Formula & Symmetry & Theory & Result \\
\hline
Cd2HgS2Se & Imm2 & GGA-PBE & conventional cell volume (12 atoms) 329.6 Å³; volume per atom 27.46 Å³ \\
monoclinic ScMnBr$_{5}$ & C2/c & HISS & conventional cell volume 949.2 Å³; number of formula units Z 4 \\